First-principles data

| Crystal | Symmetry | System | Functional | Result |
|---|---|---|---|---|
| FeNi2 | Cmmm | double counting: fixed, bands: r2scan, kelvin: 600 | r²SCAN+DMFT at 600 K with a fixed double counting | percentage of magnetic-ion-derived states at the poorer edge of the DMFT gap E_g, reported as 0 if E_g is zero or set by a wide band 0.00 %; DMFT average long-lived local moment per Fe atom 2.31 μB |
| cubic Ni2TiO4 | Fd-3m | - | r²SCAN+DMFT at 600 K | percentage of magnetic-ion-derived states at the poorer edge of the DMFT gap E_g, reported as 0 if E_g is zero or set by a wide band 3 % |
| hexagonal Fe3NiP2 | P-62m | double counting: fixed, bands: r2scan, kelvin: 300 | r²SCAN+DMFT at 300 K with a fixed double counting | percentage of magnetic-ion-derived states at the poorer edge of the DMFT gap E_g, reported as 0 if E_g is zero or set by a wide band 0.00 % |
| tetragonal Fe9Co4 | I4/m | double counting: fixed, bands: r2scan, kelvin: 600 | r²SCAN+DMFT at 600 K with a fixed double counting | percentage of magnetic-ion-derived states at the poorer edge of the DMFT gap E_g, reported as 0 if E_g is zero or set by a wide band 0.00 %; DMFT average long-lived local moment per Fe atom 2.05 μB |
| wolframite-type MnMoO4 | - | - | PBEsol+DMFT at 600 K | percentage of magnetic-ion-derived states at the poorer edge of the DMFT gap E_g, reported as 0 if E_g is zero or set by a wide band 2 % |
| tetragonal Nb2Cr2C3 | P4/mmm | double counting: fixed, bands: pbesol, kelvin: 600 | PBEsol+DMFT at 600 K with a fixed double counting | percentage of magnetic-ion-derived states at the poorer edge of the DMFT gap E_g, reported as 0 if E_g is zero or set by a wide band 0.00 % |
| orthorhombic SrRhO3 | Pnma | double counting: following, bands: r2scan, kelvin: 600 | r²SCAN+DMFT at 600 K | percentage of magnetic-ion-derived states at the poorer edge of the DMFT gap E_g, reported as 0 if E_g is zero or set by a wide band 0.00 % |
| Li2NiN | Cmcm | double counting: fixed, bands: r2scan, kelvin: 600 | r²SCAN+DMFT at 600 K with a fixed double counting | percentage of magnetic-ion-derived states at the poorer edge of the DMFT gap E_g, reported as 0 if E_g is zero or set by a wide band 0.00 % |
| trigonal Sc3Cu2Ga | P-3m1 | - | r²SCAN+DMFT at 600 K with a fixed double counting | percentage of magnetic-ion-derived states at the poorer edge of the DMFT gap E_g, reported as 0 if E_g is zero or set by a wide band 0.00 % |
| Fe7Ga | I4/mmm | - | r²SCAN+DMFT at 600 K with a fixed double counting | percentage of magnetic-ion-derived states at the poorer edge of the DMFT gap E_g, reported as 0 if E_g is zero or set by a wide band 0.00 % |
| hexagonal Ta2Co3Si | P63/mmc | double counting: fixed, bands: pbesol, kelvin: 600 | PBEsol+DMFT at 600 K with a fixed double counting | percentage of magnetic-ion-derived states at the poorer edge of the DMFT gap E_g, reported as 0 if E_g is zero or set by a wide band 0.00 % |
| tetragonal Fe5SiB2 | I4/mcm | u: 7.6, double counting: fixed, bands: r2scan, kelvin: 600 | r²SCAN+DMFT at 600 K with U = 7.6 eV and a fixed double counting | percentage of magnetic-ion-derived states at the poorer edge of the DMFT gap E_g, reported as 0 if E_g is zero or set by a wide band 0.00 % |